Computed values

RuMg₂LiH₇ (P6₃/mmc), Tb_Li defect; r²SCAN with HSE06 band edges (remark: further charges may be stable; 4f levels left out); (2+/1+) thermodynamic transition level above the valence band edge: 3.67 eV; (2+/1+) thermodynamic transition level below the conduction band edge: 0.88 eV
PtCs₂As₂ (Cmcm); r2SCAN meta-GGA; shear modulus G: 9 GPa; Young's modulus: 23 GPa